First-principles data

We ran PET-OMat-S+D3(BJ) (machine-learned potential) on HgZnCdSSe2 (No. 1) and found that its volume of the unit cell is 153.6 Å³ and its number of formula units Z is 1.